Simulation summary

r2SCAN run on CsRuV2O8 (C2/m, monoclinic), 99Ru Mössbauer spectroscopy finished: Ru isomer shift δ (vs. Ru metal) = 0.10 mm/s, Ru quadrupole coupling constant = 0.09 mm/s, Ru-site V_zz = 1.19 ×10²¹ V/m², EFG asymmetry (Ru) = 0.36
r2SCAN run on Pt2NiGe (Fmmm, orthorhombic) finished: number of electrons in occupied 5d states per Pt atom = 9.0, centroid of the occupied Pt 5d PDOS (E_F = 0) = -3.79 eV, number of electrons in occupied 3d states per Ni atom = 8.9, centroid of the occupied Ni 3d PDOS (E_F = 0) = -1.66 eV, number of electrons in occupied 4s states per Ge atom = 1.5, centroid of the occupied Ge 4s PDOS (E_F = 0) = -9.77 eV